At the r²SCAN level, intermetallic BaSrAuSn (F-43m) shows a conventional cell volume (Z = 4) of 529.4 Å³. According to GGA-PBEsol, NiGe (Pmmn) has a conventional cell volume (4 atoms) of 51.01 Å³ and a volume per atom of 12.75 Å³. According to r2SCAN+rVV10, Gd₂Ba₃P₄S₁₆ (Pbcn) has a conventional cell volume of 2487 Å³ and a number of atoms in the cell of 100. At the r2SCAN+U level, PbNpP₂O₈ (R-3) shows a conventional cell volume (hexagonal axes) of 476.3 Å³, a number of formula units Z of 3 and a volume per atom of 13.23 Å³. At the r2SCAN+D3(BJ) level, Hf₃S₄Se₂ (P31m) shows a conventional cell volume (9 atoms) of 210.3 Å³. According to HSE, stannite Cu2CdSnSe4 (I-42m) has a conventional cell volume of 397.2 Å³ and a number of atoms in the cell of 16. At the rVV10 level, PtVS₂Se₂ (C2/m) shows a conventional cell volume of 483.2 Å³ and a number of atoms in the cell of 24. According to r²SCAN, yttrium copper germanide (YCuGe₂) (Cmcm) has a conventional cell volume (Z = 4) of 293.8 Å³. According to MS-B86bl, thallium potassium mercury telluride (TlKHgTe) (F-43m) has a conventional cell volume (Z = 4) of 569.0 Å³. At the GGA-PBEsol level, ordered AlTe₀.₅S₀.₅ (P4/mmm) shows a conventional cell volume (4 atoms) of 84.03 Å³. According to r²SCAN, tantalum ruthenium telluride (TaRuTe₂) (P2/c) has a conventional cell volume of 407.7 Å³ and a number of formula units Z of 4. At the GGA-PBEsol level, Ru3CuAl2 (P3m1) shows a conventional cell volume of 81.67 Å³, a number of formula units Z of 1 and a volume per atom of 13.61 Å³. According to GGA-PBEsol, tantalum vanadium nitride (Ta₅VN₆) (P-62m) has a conventional cell volume of 131.3 Å³ and a number of formula units Z of 1. At the r2SCAN+rVV10 level, rubidium copper sulfide (Rb₂CuS₂) (Immm) shows a conventional cell volume (Z = 2) of 255.8 Å³. According to r2SCAN+rVV10, lithium zinc germanide (Li₂ZnGe) (F-43m) has a conventional cell volume of 224.3 Å³ and a number of formula units Z of 4. According to HSE, CaSbAsO₆ (P312) has a conventional cell volume (Z = 1) of 112.5 Å³. At the HSE03 level, intermetallic LuAg₄ (I4/m) shows a conventional cell volume of 191.8 Å³, a number of atoms in the cell of 10 and a volume per atom of 19.18 Å³. At the r2SCAN-L level, CsCl-type RuV shows a conventional cell volume (2 atoms) of 27.02 Å³ and a volume per atom of 13.51 Å³. At the GGA-PBEsol level, intermetallic TiTa₂Mo (Immm) shows a conventional cell volume of 133.3 Å³, a number of formula units Z of 2 and a volume per atom of 16.66 Å³. According to r2SCANh, pyrochlore samarium zirconate has a conventional cell volume (Z = 8) of 1192 Å³. According to r²SCAN, Ag4Al5 (I4/mmm) has a conventional cell volume of 297.4 Å³ and a number of atoms in the cell of 18. At the r2SCAN+SOC level, intermetallic HfTiNbIn (P4mm) shows a conventional cell volume of 78.46 Å³ and a number of formula units Z of 1. According to GGA-PBEsol, GeO₂ (germanium(IV) oxide) (C2/c) has a conventional cell volume (24 atoms) of 377.0 Å³. At the vdW-DF3-opt2 level, alpha-stannous sulfide (Pnma) shows a conventional cell volume (8 atoms) of 195.3 Å³.